Computed values

ZrNbC₂ (I4₁/amd) by r²SCAN → shear modulus 197 GPa, Young's modulus 477 GPa [lab value: Zr0.5Nb0.5C (alloy, Fm-3m): Young's modulus = 451 GPa (before irradiation)]